When CuYO2 (phase not stated) is measured, the optical gap is 3.5 eV.
Task: estimate the M06-SX result for 3R delafossite CuYO2.
Answer: computed band gap 4.34 eV